First-principles data

formula  space group  system  functional  remark  result
rubidium tetrachlorocuprate  Cmce, orthorhombic  -  r2SCAN+U+rVV10  -  nearest neighbours (Cu–Cl) 2.27 Å; nearest neighbours (Rb–Cl) 3.25 Å
Hf₃Mn₂GaN  Fd3̄m, cubic  double counting: fixed, bands: r2scan, kelvin: 600  r2SCAN+DMFT at 600 K with a fixed double counting  -  magnetic ions' share of the states at the poorer edge of the gap by DMFT, taken as 0 if there is no gap or a wide band sets it 0.00 %
Sr2Ta2O7  Cmcm  at 15 GPa  PBEsol  -  lowest optical phonon at the zone centre (negative if imaginary) -111.8 cm⁻¹; mean electronic relative permittivity 4.673; long-wavelength refractive index (mean over directions) 2.162
Cu₂MgO₄  I4₁/a, tetragonal  hole carriers  r2SCAN + spin-orbit coupling  The undoped crystal's own electrons and holes change the coefficient by 10 μV/K or more up to 10¹⁸ per cm³ at 600 K and up to 10¹⁹ at 900 K, and the second set's often at heavier doping and lower temperature too. Those values, of which some even have their sign reversed, hang on the gap, and on giving electrons and holes the same relaxation time. r2SCAN usually makes a gap too narrow; The holes are so heavy that they may hop rather than move in bands, which the calculation assumes  Seebeck coefficient at 900 K (doping 1e+18 per cm³) -331 μV/K; Seebeck coefficient at 900 K (doping 1e+19 per cm³) 183 μV/K; Seebeck coefficient at 900 K (doping 1e+20 per cm³) 458 μV/K; Seebeck coefficient at 900 K (doping 1e+21 per cm³) 269 μV/K
Pt(111) (Fm3̄m) grown on Cu(110) (Fm3̄m), lattice match 4  -  -  r2SCAN+rVV10  -  work of separation 4.10 J/m²; shortest distance across 2.46 Å; contact potential 1.19 eV
BaTi₄(PO₄)₆  R3̄, rhombohedral  T/K = 600  r2SCAN  -  frequency below which heat is carried in 100 nm grains (50%) 123 cm-1; frequency below which heat is carried in 100 nm grains (90%) 410 cm-1
Ba₂NiPdO₆  P3m1, trigonal  -  PBEsol  doubtful  mean electronic relative permittivity 6.158; long-wavelength refractive index (mean over directions) 2.481
Na₂LiScCl₆  R3, rhombohedral  strontium-for-sodium substitution (site 2 of 2), 1 in every 6 substituted  r2SCAN  -  substitution energy -0.57 eV
ScHf2P  Cmcm  -  r2SCAN  -  quadrupole coupling size (Hf) 219 MHz; highest NQR line (Hf) 46.5 MHz; field gradient Vzz (P) -2.29 ×10²¹ V/m²; field gradient's asymmetry (P) 0.49
Dy2CoGe2  C2/m  -  r2SCAN  -  states at the Fermi level 0.47 per eV per atom
La₃NpO₄Cl₄  P4mm, tetragonal  -  r2SCAN  -  effective density of valence states at 300 K 1.1e+20 per cm³; distance to the next valence band of its spin 0.30 eV
spinel Y2MgS4  Fd-3m  Ca on Y's site, in the growth that favours it most  r2SCAN with HSE06 band edges  further charges may be stable  formation energy with Fermi level in mid gap 0.72 eV